We ran r²SCAN on SnZrO4 [P2/c] and found that its average potential for lithium uptake down to 1.5 V is 1.82 V, its specific capacity Q for Li at potentials ≥ 1.5 V is 326 mAh/g, its relative volume change upon reaction with lithium down to 1.5 V is 60 % and its proportion of total capacity available from complete Sn reduction is 100 %.